First-principles data

Cr3RbS3 [P63/m]; r²SCAN; vib. free energy (50 K) 37 meV atom⁻¹; vib. free energy (100 K) 33 meV atom⁻¹; vib. free energy (200 K) 16 meV atom⁻¹; vib. free energy (298 K) -11 meV atom⁻¹; vib. free energy (600 K) -137 meV atom⁻¹; vib. free energy (1000 K) -362 meV atom⁻¹
AgCr4SnSe8 [F-43m]; r²SCAN; vib. free energy (50 K) 29 meV atom⁻¹; vib. free energy (100 K) 25 meV atom⁻¹; vib. free energy (200 K) 5 meV atom⁻¹; vib. free energy (298 K) -26 meV atom⁻¹; vib. free energy (600 K) -165 meV atom⁻¹; vib. free energy (1000 K) -408 meV atom⁻¹
CaF6Nb [P-1]; r²SCAN; vib. free energy (50 K) 44 meV atom⁻¹; vib. free energy (100 K) 40 meV atom⁻¹; vib. free energy (200 K) 23 meV atom⁻¹; vib. free energy (600 K) -126 meV atom⁻¹; vib. free energy (1000 K) -345 meV atom⁻¹
Ca6HfO8 [Fm-3m]; r²SCAN; vib. free energy (50 K) 57 meV atom⁻¹; vib. free energy (100 K) 56 meV atom⁻¹; vib. free energy (200 K) 48 meV atom⁻¹; vib. free energy (298 K) 31 meV atom⁻¹; vib. free energy (600 K) -57 meV atom⁻¹; vib. free energy (1000 K) -232 meV atom⁻¹
Ba2Gd(BO3)2Cl [P21/m]; r²SCAN; vib. free energy (50 K) 77 meV atom⁻¹; vib. free energy (100 K) 74 meV atom⁻¹; vib. free energy (200 K) 60 meV atom⁻¹; vib. free energy (298 K) 39 meV atom⁻¹; vib. free energy (600 K) -60 meV atom⁻¹; vib. free energy (1000 K) -244 meV atom⁻¹
LiSe2Tb [R-3m]; r²SCAN; vib. free energy (50 K) 25 meV atom⁻¹; vib. free energy (100 K) 20 meV atom⁻¹; vib. free energy (200 K) -2 meV atom⁻¹; vib. free energy (298 K) -36 meV atom⁻¹; vib. free energy (600 K) -184 meV atom⁻¹; vib. free energy (1000 K) -440 meV atom⁻¹
MnNiO6Te [P42nm]; r²SCAN+U; vib. free energy (50 K) 76 meV atom⁻¹; vib. free energy (100 K) 76 meV atom⁻¹; vib. free energy (200 K) 70 meV atom⁻¹; vib. free energy (298 K) 57 meV atom⁻¹; vib. free energy (600 K) -15 meV atom⁻¹; vib. free energy (1000 K) -164 meV atom⁻¹
CaGa2O4 [Fd-3m]; r²SCAN; vib. free energy (50 K) 65 meV atom⁻¹; vib. free energy (100 K) 63 meV atom⁻¹; vib. free energy (200 K) 55 meV atom⁻¹; vib. free energy (298 K) 39 meV atom⁻¹; vib. free energy (600 K) -45 meV atom⁻¹; vib. free energy (1000 K) -213 meV atom⁻¹